DFT results

tetragonal Ga2GeN4Zn in I-42m | DFT-r2SCAN (remark: signs depend on the cell's orientation) | SHG tensor component d14: -5.16 pm/V
cubic CrRh3S4 in P-43m | DFT-r2SCAN | Re(ε) at 633 nm: 10 | ε_2 at 633 nm: 20